Ag2NiO2 (C2/m)
functional: DFT-r2SCAN
resistivity times mean free path along worst axis: 43.3 ×10⁻¹⁶ Ω m²

BaPd$_2$Ge (Cmcm)
functional: DFT-r2SCAN
resistivity times mean free path along worst axis: 106 ×10⁻¹⁶ Ω m²

Zr$_2$Ti$_4$Zn$_3$C$_3$ (C2/c)
functional: DFT-r2SCAN
resistivity times mean free path along worst axis: 47.6 ×10⁻¹⁶ Ω m²

Sr3Ir2Ga2 (Pbcm)
functional: DFT-r2SCAN
resistivity times mean free path along worst axis: 55.6 ×10⁻¹⁶ Ω m²

TaReSi (P-62m)
functional: DFT-r2SCAN
resistivity times mean free path along worst axis: 21.1 ×10⁻¹⁶ Ω m²

MgAgAu (Imm2)
functional: DFT-r2SCAN
resistivity times mean free path along worst axis: 9.88 ×10⁻¹⁶ Ω m²

Y$_2$Cu$_2$In (P4/mbm)
functional: DFT-r2SCAN
resistivity times mean free path along worst axis: 17.4 ×10⁻¹⁶ Ω m²

La$_2$RhAg$_2$ (C2/m)
functional: DFT-r2SCAN
resistivity times mean free path along worst axis: 32.8 ×10⁻¹⁶ Ω m²

Os$_2$B$_3$ (P6$_3$/mmc)
functional: DFT-r2SCAN
resistivity times mean free path along worst axis: 23.6 ×10⁻¹⁶ Ω m²

Cu$_5$ZnGe (Cmmm)
functional: DFT-r2SCAN
resistivity times mean free path along worst axis: 12.9 ×10⁻¹⁶ Ω m²

BaCuIn2Ge (I4mm)
functional: DFT-r2SCAN
resistivity times mean free path along worst axis: 51.4 ×10⁻¹⁶ Ω m²